DFT results

| crystal | method | result |
|---|---|---|
| P63/mmc Cr2AlC(0001) on I-42m Zr3GeO8(101) | r2SCAN+rVV10 | shortest interfacial contact distance 1.95 Å; interface dipole barrier 1.78 eV |
| holmium arsenide (100) [Fm-3m] deposited on zinc germanium arsenide (100) [I-42d] | r2SCAN+rVV10 | shortest interfacial contact distance 2.70 Å; interface dipole barrier -0.581 eV |
| Pm-3m LaB6(111) on C2/m As2Te3(100) | r2SCAN+rVV10 | shortest interfacial contact distance 3.01 Å; interface dipole barrier -0.31 eV |
| silica(100) [P4_12_12] deposited on AlInP2(100) [P-4m2] [zincblende (110)] | r2SCAN+rVV10 | shortest interfacial contact distance 1.67 Å |
| dinickel silicide (001) [Pnma] deposited on dicalcium silicide (001) [Pnma] | r2SCAN+rVV10 | shortest interfacial contact distance 2.34 Å; interface dipole barrier 1.93 eV |
| tantalum diboride (0001) [P6/mmm] deposited on disilicon dinitride oxide (110) [Cmc2_1] | r2SCAN+rVV10 | shortest interfacial contact distance 2.05 Å; interface dipole barrier 0.55 eV |
| manganese arsenide (10-11) [P6_3/mmc] deposited on gallium selenide (0001) [P6_3/mmc] | r2SCAN+rVV10 | shortest interfacial contact distance 2.58 Å; interface dipole barrier -1.36 eV |
| V3B4(112) [Immm] deposited on zirconia(11-1) [P2_1/c] | r2SCAN+rVV10 | shortest interfacial contact distance 1.45 Å; interface dipole barrier 0.74 eV |
| P21/m HfTe3(001) on R-3m RbErO2(0001) | r2SCAN+rVV10 | shortest interfacial contact distance 3.73 Å; interface dipole barrier 3.52 eV |
| lithium arsenide (0001) [P6_3/mmc] deposited on silicon(111) [Fd-3m] | r2SCAN+rVV10 | shortest interfacial contact distance 2.44 Å |
| chromium tetraboride (001) [Pnnm] deposited on KInTe2(100) [I4/mcm] | r2SCAN+rVV10 | shortest interfacial contact distance 2.53 Å; interface dipole barrier 0.372 eV |
| magnesium(0001) [P6_3/mmc] deposited on LaPt2(111) [Fd-3m] | r2SCAN+rVV10 | shortest interfacial contact distance 2.71 Å; Φ(Mg) − Φ(LaPt2) -0.0211 eV |
| Nb5Te4(110) [I4/m] deposited on gallium oxide (01-12) [R-3c] | r2SCAN+rVV10 | shortest interfacial contact distance 2.21 Å; interface dipole barrier -0.05 eV |
| Pt2Ge3(100) [Pnma] deposited on CdZnTe2(100) [P-4m2] [zincblende (110)] | r2SCAN+rVV10 | shortest interfacial contact distance 2.64 Å; interface dipole barrier -0.12 eV |
| I4/m Nb5Se4(110) on Fm-3m SrS(100) | r2SCAN+rVV10 | shortest interfacial contact distance 2.84 Å; interface dipole barrier 0.86 eV |
| LaRh(010) [Cmcm] deposited on strontium cyanamide (01-12) [R-3m] | r2SCAN+rVV10 | shortest interfacial contact distance 2.60 Å; interface dipole barrier 1.11 eV |
| CuAl(10-1) [C2/m] deposited on cadmium sulfide (10-10) [P6_3mc] | r2SCAN+rVV10 | shortest interfacial contact distance 2.28 Å; interface dipole barrier -0.327 eV |
| vanadium diboride (10-11) [P6/mmm] deposited on copper aluminum disulfide (101) [I-42d] | r2SCAN+rVV10 | shortest interfacial contact distance 1.91 Å; interface dipole barrier 0.0116 eV |
| copper monotelluride (001) [Pmmn] deposited on sodium iodide (100) [Fm-3m] | r2SCAN+rVV10 | shortest interfacial contact distance 4.02 Å; interface dipole barrier -0.0831 eV |
| LiAlGe(100) [F-43m] deposited on silicon(100) [Fd-3m] | r2SCAN+rVV10 | shortest interfacial contact distance 2.42 Å |
| YZn(100) [Pm-3m] deposited on lanthanum nitride (100) [Fm-3m] | r2SCAN+rVV10 | shortest interfacial contact distance 1.99 Å; interface dipole barrier 2.02 eV |
| YPt3(110) [Pm-3m] deposited on barium metaplumbate (001) [Imma] | r2SCAN+rVV10 | shortest interfacial contact distance 1.99 Å; interface dipole barrier -1.40 eV |
| tantalum diantimonide (20-1) [C2/m] deposited on GST(0001) [P-3m1] | r2SCAN+rVV10 | shortest interfacial contact distance 3.33 Å; interface dipole barrier 0.305 eV |
| I4/mmm ZrAl3(001) on Fm-3m NaF(100) | r2SCAN+rVV10 | shortest interfacial contact distance 2.37 Å; interface dipole barrier 2.96 eV |